[DFT-r2SCAN] tetragonal Rh-In-Sn compound Rh4InSn6 (space group I-42m, No. 121): hull distance = 50 meV atom⁻¹, atomization energy per atom = 4.37 eV atom⁻¹, N(EF) = 0.37 per eV per atom, bare Sommerfeld coefficient = 9.6 mJ/(mol K²), density = 8.89 g/cc, formation enthalpy with spin-orbit coupling = -0.389 eV atom⁻¹
[r2SCAN+rVV10] Pb3SnSe4 (space group P4/mmm): hull distance = 15 meV atom⁻¹, atomization energy per atom = 3.55 eV atom⁻¹, N(EF) = 0.004 per eV per atom, bare Sommerfeld coefficient = 0.064 mJ/(mol K²), density = 7.71 g/cc, formation enthalpy with spin-orbit coupling = -0.528 eV atom⁻¹
[DFT-r2SCAN] orthorhombic ScZr2NiAg2Al3 (space group Amm2, No. 38): hull distance = 84 meV atom⁻¹, atomization energy per atom = 4.50 eV atom⁻¹, N(EF) = 0.70 per eV per atom, bare Sommerfeld coefficient = 14.94 mJ/(mol K²), density = 6.06 g/cc
[DFT-r2SCAN] hexagonal HfTiB4 (hafnium titanium boride) (space group P6/mmm, No. 191): hull distance = 12 meV atom⁻¹, atomization energy per atom = 7.05 eV atom⁻¹, N(EF) = 0.11 per eV per atom, bare Sommerfeld coefficient = 1.56 mJ/(mol K²), density = 8.11 g/cc, formation enthalpy with spin-orbit coupling = -1.080 eV atom⁻¹
[DFT-r2SCAN] hexagonal Ni2In: hull distance = 138 meV atom⁻¹, atomization energy per atom = 3.91 eV atom⁻¹, N(EF) = 0.49 per eV per atom, bare Sommerfeld coefficient = 3.45 mJ/(mol K²), density = 9.45 g/cc
[r2SCAN+rVV10] rhombohedral La-Ir-Au compound La4Ir2Au (space group R-3m, No. 166): hull distance = 54 meV atom⁻¹, atomization energy per atom = 5.84 eV atom⁻¹, N(EF) = 0.79 per eV per atom, bare Sommerfeld coefficient = 13.02 mJ/(mol K²), density = 8.91 g/cc, formation enthalpy with spin-orbit coupling = -0.680 eV atom⁻¹
[DFT-r2SCAN] HfZrZnN (space group Cmcm): hull distance = 69 meV atom⁻¹, atomization energy per atom = 5.68 eV atom⁻¹, N(EF) = 0.42 per eV per atom, bare Sommerfeld coefficient = 3.92 mJ/(mol K²), density = 9.47 g/cc, formation enthalpy with spin-orbit coupling = -1.100 eV atom⁻¹
[DFT-r2SCAN] tetragonal HfTiAs (hafnium titanium arsenide) (space group I4/mmm, No. 139): hull distance = 6 meV atom⁻¹, atomization energy per atom = 5.63 eV atom⁻¹, N(EF) = 0.44 per eV per atom, bare Sommerfeld coefficient = 3.09 mJ/(mol K²), density = 9.67 g/cc, formation enthalpy with spin-orbit coupling = -0.989 eV atom⁻¹